According to r2SCAN with HSE06's shift, a-Ge0.18As0.27Se0.55 (remark: a learned potential made the glass) has a refractive index at 1550 nm of 2.757.
According to r2SCAN with HSE06's shift, amorphous Ge31Sb23As8Te38 (remark: a learned potential made the glass) has a refractive index at 1550 nm of 5.091.
At the r2SCAN with HSE06's shift level, a-Ge0.39Te0.34S0.27 (remark: a learned potential made the glass) shows a refractive index at 1550 nm of 3.570.
At the r2SCAN with HSE06's shift level, a-Si0.16Sb0.16Se0.68 (remark: a learned potential made the glass) shows a refractive index at 1550 nm of 2.614.
At the r2SCAN with HSE06's shift level, a-Ge0.24Se0.6S0.16 (remark: a learned potential made the glass) shows a refractive index at 1550 nm of 2.347.